Simulation summary

Within r²SCAN+rVV10, Ti₂In₅ (space group P4/mbm) is found to have a unit-cell volume of 298.2 Å³ and a number of atoms in the cell of 14.
delafossite LuAgO₂ was studied in r2SCAN, where its volume of the unit cell (hexagonal axes, 12 atoms) equals 188.3 Å³.